r²SCAN gives LiMg15Al2Te18 (lithium magnesium aluminum telluride) (P-1) a mass density of 3.72 g/cm³, a formation energy with respect to competing phases of 38 meV per atom and an atomisation energy per atom of 3.06 eV/atom.